Calculated properties

Calculations on Cd5STe4 [I-4] with r²SCAN yield a unit cell volume of 660.2 Å³, a number of formula units Z of 2 and a volume per atom of 33.01 Å³. With LDA, we obtain for PtPdNi₂Si₄ [Pm] a cell volume of 104.2 Å³ and a number of formula units Z of 1. Calculations on NbCo₃Ge₂ [P4/mmm] with SevenNet-0 (machine-learned potential) yield a cell volume of 76.70 Å³ and a number of formula units Z of 1. Calculations on Zr3TaSi4 [Pm] with LDA yield a unit-cell volume (8 atoms) of 130.7 Å³ and a volume per atom of 16.34 Å³. With r2SCAN+rVV10, we obtain for RbNa₂YI₆ [C2] a volume of the unit cell of 815.0 Å³ and a number of formula units Z of 2. Calculations on AgInSn [F4̄3m] with GGA-PBEsol yield a cell volume of 301.5 Å³ and a number of formula units Z of 4. With r²SCAN, we obtain for In₇GeO₁₂ [R3̄] a cell volume (hexagonal axes) of 769.8 Å³ and a number of formula units Z of 3. With r²SCAN, we obtain for Ca₂Mg₃H₂Si₂O₈ [P2₁/c] a volume of the unit cell of 399.5 Å³, a number of formula units Z of 2 and a volume per atom of 11.75 Å³. With r²SCAN, we obtain for Rh₅Pt₄ [I4/mmm] a cell volume V of 259.9 Å³ and a number of atoms in the cell of 18. Calculations on Rh₂Ga₂Sn [P3̄m1] with HISS yield a unit cell volume of 82.80 Å³ and a number of atoms in the cell of 5. With PW91, we obtain for rutile NbO2 [P42/mnm] a unit cell volume (Z = 2) of 72.00 Å³. With r²SCAN, we obtain for Li₈Sb₂O₈(O₂) [Pc] a volume of the unit cell of 732.0 Å³ and a number of formula units Z of 4. Calculations on half-Heusler ScPdSb [F-43m] with GGA-PBEsol yield a volume of the conventional unit cell of 249.1 Å³ and a number of formula units Z of 4. With GGA-PBEsol, we obtain for In3GaAl3N7 [Cm] a conventional cell volume (28 atoms) of 351.7 Å³. Calculations on AgInTeS [I2₁2₁2₁] with r²SCAN yield a unit cell volume of 463.2 Å³ and a number of formula units Z of 4. With MACE-MPA-0 (machine-learned potential), we obtain for W₆AlSiC₄ [P6̄m2] a unit cell volume (12 atoms) of 144.0 Å³.